DFT results

Task: estimate the r²SCAN result for Y2P4O13 (C2221).
Answer: cell volume V (76 atoms) 1050 Å³

Task: estimate the r²SCAN+U result for KPuGeO5 (C2/c).
Answer: cell volume V (32 atoms) 497.0 Å³ and volume per atom 15.53 Å³